formula & space group & theory & result \\
\hline
Sn$_3$Pd$_4$ScLa$_2$ & No. 115 & DFT-r2SCAN & bare Drude plasma energy 3.01 eV; minimum unscreened ħω_p over polarizations 1.96 eV; first (lowest) plasmon energy 12.58 eV; plasmonic quality factor −ε$_1$/ε$_2$ at 633 nm 0.12; solar absorptance α$_s$ (opaque) 46 %; VLT (10 nm film) 36 % \\
BiSr$_3$Se$_4$ & No. 139 & r2SCAN+rVV10 & bare Drude plasma energy 4.13 eV; minimum unscreened ħω_p over polarizations 0.14 eV; first (lowest) plasmon energy 2.15 eV; energy width of the transparent range above the plasmon 0.74 eV; solar absorptance α$_s$ (opaque) 49 %; VLT (10 nm film) 96 % \\
AuCu$_4$Mg & No. 216 & DFT-r2SCAN & bare Drude plasma energy 6.13 eV; plasmonic quality factor −ε$_1$/ε$_2$ at 633 nm 1.3; solar absorptance α$_s$ (opaque) 24 %; VLT (10 nm film) 33 %; mean imaginary dielectric constant ε₂ due to interband transitions at wavelengths of 800 to 2500 nm 49 \\
PdScB$_4$ & No. 55 & DFT-r2SCAN & bare Drude plasma energy 2.98 eV; minimum unscreened ħω_p over polarizations 2.24 eV; first (lowest) plasmon energy 20.46 eV; solar absorptance α$_s$ (opaque) 50 %; VLT (10 nm film) 32 %; spectral width of the indefinite-permittivity range 0.00 eV \\
SnGa$_2$Mg$_8$ & No. 12 & DFT-r2SCAN & bare Drude plasma energy 5.33 eV; minimum unscreened ħω_p over polarizations 5.19 eV; first (lowest) plasmon energy 12.25 eV; plasmonic quality factor −ε$_1$/ε$_2$ at 633 nm 0.41; solar absorptance α$_s$ (opaque) 29 %; VLT (10 nm film) 10 % \\
Bi$_2$AgPd$_6$ & No. 12 & DFT-r2SCAN & bare Drude plasma energy 4.27 eV; minimum unscreened ħω_p over polarizations 3.67 eV; plasmonic quality factor −ε$_1$/ε$_2$ at 633 nm 0.26; solar absorptance α$_s$ (opaque) 38 %; VLT (10 nm film) 26 %; spectral width of the indefinite-permittivity range 0.00 eV \\
AuLa$_3$N & No. 127 & r2SCAN+rVV10 & bare Drude plasma energy 3.62 eV; minimum unscreened ħω_p over polarizations 3.23 eV; first (lowest) plasmon energy 11.80 eV; plasmonic quality factor −ε$_1$/ε$_2$ at 633 nm 0.30; solar absorptance α$_s$ (opaque) 44 %; VLT (10 nm film) 38 % \\
SnAuAgCa & No. 216 & DFT-r2SCAN & bare Drude plasma energy 5.60 eV; first (lowest) plasmon energy 11.60 eV; plasmonic quality factor −ε$_1$/ε$_2$ at 633 nm 1.4; solar absorptance α$_s$ (opaque) 30 %; VLT (10 nm film) 30 %; mean imaginary dielectric constant ε₂ due to interband transitions at wavelengths of 800 to 2500 nm 28 \\